- Mg6In5Sb (No. 10): r2SCAN meta-GGA energy above hull 77 meV/atom, cohesive energy 2.20 eV/atom, states at Fermi level 0.38 per eV per atom, unenhanced Sommerfeld coefficient 10.7 mJ/(mol K²), density 5.07 g/cm³, formation energy with spin-orbit coupling -0.136 eV/atom
- Y4ZnInAl2 (No. 166): r2SCAN meta-GGA energy above hull 39 meV/atom, cohesive energy 3.91 eV/atom, states at Fermi level 0.40 per eV per atom, unenhanced Sommerfeld coefficient 7.52 mJ/(mol K²), density 5.09 g/cm³
- Y3Au2Ge4 (No. 12): r2SCAN meta-GGA energy above hull 23 meV/atom, cohesive energy 4.68 eV/atom, states at Fermi level 0.40 per eV per atom, unenhanced Sommerfeld coefficient 8.55 mJ/(mol K²), density 8.23 g/cm³, formation energy with spin-orbit coupling -0.837 eV/atom
- MgPdAuGa (No. 47): r2SCAN meta-GGA energy above hull 99 meV/atom, cohesive energy 3.55 eV/atom, states at Fermi level 0.28 per eV per atom, unenhanced Sommerfeld coefficient 2.64 mJ/(mol K²), density 10.39 g/cm³, formation energy with spin-orbit coupling -0.539 eV/atom
- amorphous Al52Si30Y18 oxynitride with 13% N: r²SCAN+rVV10 (remark: a learned potential made the glass) vibrational entropy at 300 K 1.76 k_B per atom, zero-point energy 91.0 meV/atom
- Sr3V2O3S4 (No. 173): r2SCAN meta-GGA isochoric heat capacity (50 K) 68 J/(mol K), isochoric heat capacity (100 K) 151 J/(mol K), isochoric heat capacity (200 K) 227 J/(mol K), isochoric heat capacity (298 K) 257 J/(mol K), isochoric heat capacity (600 K) 286 J/(mol K), isochoric heat capacity (1000 K) 294 J/(mol K)
- ordered W0.5Mo0.5Rh (No. 139): r2SCAN meta-GGA energy above hull 25 meV/atom, cohesive energy 6.29 eV/atom, states at Fermi level 0.45 per eV per atom, unenhanced Sommerfeld coefficient 2.12 mJ/(mol K²), density 13.85 g/cm³, formation energy with spin-orbit coupling -0.165 eV/atom
- Sr5(AsO4)3Cl (P63/m): r2SCAN meta-GGA isochoric heat capacity (50 K) 107 J/(mol K), isochoric heat capacity (100 K) 227 J/(mol K), isochoric heat capacity (200 K) 349 J/(mol K), isochoric heat capacity (298 K) 410 J/(mol K), isochoric heat capacity (600 K) 485 J/(mol K), isochoric heat capacity (1000 K) 508 J/(mol K)
- MgZr2Pd3 (No. 164): r2SCAN meta-GGA energy above hull 42 meV/atom, cohesive energy 4.88 eV/atom, states at Fermi level 0.74 per eV per atom, unenhanced Sommerfeld coefficient 10.50 mJ/(mol K²), density 8.19 g/cm³
- CoBiSe (No. 31): PBEsol+DMFT electronic heat capacity coefficient γ 3.225 mJ/(mol K²)
- Mg2Pd8Si (No. 71): r2SCAN meta-GGA energy above hull 48 meV/atom, cohesive energy 4.22 eV/atom, states at Fermi level 0.29 per eV per atom, unenhanced Sommerfeld coefficient 7.6 mJ/(mol K²), density 9.15 g/cm³
- MnScSn2Te5 (Cmc21): r²SCAN+rVV10 energy above hull 73 meV/atom, cohesive energy 3.60 eV/atom, states at Fermi level 0.30 per eV per atom, unenhanced Sommerfeld coefficient 6.30 mJ/(mol K²), density 5.76 g/cm³, formation energy with spin-orbit coupling -0.583 eV/atom
- Sr2Ni3 (No. 164), (10-10)-oriented surface, 3.5 Å thick: PBEsol+DMFT electronic heat capacity coefficient γ 87.55 mJ/(mol K²)
- SnTa4Se8 (No. 194): r2SCAN meta-GGA energy above hull 0.0 meV/atom, cohesive energy 5.13 eV/atom, states at Fermi level 0.29 per eV per atom, unenhanced Sommerfeld coefficient 8.8 mJ/(mol K²), density 7.73 g/cm³, formation energy with spin-orbit coupling -0.869 eV/atom
- TiNb2V (No. 216): PBEsol+DMFT electronic heat capacity coefficient γ 29.260 mJ/(mol K²)
- CrCo2 (No. 63), (001)-oriented surface, 3.9 Å thick: PBEsol+DMFT electronic heat capacity coefficient γ 13.224 mJ/(mol K²)
- BaBiAs2 (C2/m): r²SCAN+rVV10 energy above hull 29 meV/atom, cohesive energy 3.44 eV/atom, states at Fermi level 0.11 per eV per atom, unenhanced Sommerfeld coefficient 1.04 mJ/(mol K²), density 6.75 g/cm³, formation energy with spin-orbit coupling -0.699 eV/atom
- B2 MgSc (No. 221): r2SCAN meta-GGA mean linear thermal expansion coefficient at 300 K 12.85 10⁻⁶/K, mean Grüneisen parameter at 300 K 1.185, heat capacity at constant pressure at 300 K 48.58 J/(mol K), entropy at 298.15 K 62.14 J/(mol K)
- Mg3Rh2Zn4 (No. 12): r2SCAN meta-GGA energy above hull 63 meV/atom, cohesive energy 2.79 eV/atom, states at Fermi level 0.33 per eV per atom, unenhanced Sommerfeld coefficient 7.11 mJ/(mol K²), density 6.71 g/cm³
- Rh3PtAl4 (Pmmm): PBEsol+DMFT electronic heat capacity coefficient γ 4.840 mJ/(mol K²)
- Fe5NiPt2 (No. 55): r2SCAN meta-GGA energy above hull 25 meV/atom, cohesive energy 5.12 eV/atom, states at Fermi level 0.76 per eV per atom, unenhanced Sommerfeld coefficient 14.24 mJ/(mol K²), density 11.75 g/cm³, formation energy with spin-orbit coupling -0.198 eV/atom
- Ta6FeC3S6 (No. 12): PBEsol+DMFT electronic heat capacity coefficient γ 18.08 mJ/(mol K²)
- Cu6SnO8 (No. 225): r2SCAN meta-GGA isochoric heat capacity (50 K) 42 J/(mol K), isochoric heat capacity (100 K) 116 J/(mol K), isochoric heat capacity (200 K) 226 J/(mol K), isochoric heat capacity (298 K) 288 J/(mol K), isochoric heat capacity (600 K) 348 J/(mol K), isochoric heat capacity (1000 K) 364 J/(mol K)
- MgNiRh14 (No. 123): r2SCAN meta-GGA energy above hull 38 meV/atom, cohesive energy 5.20 eV/atom, states at Fermi level 1.10 per eV per atom, unenhanced Sommerfeld coefficient 41.6 mJ/(mol K²), density 11.56 g/cm³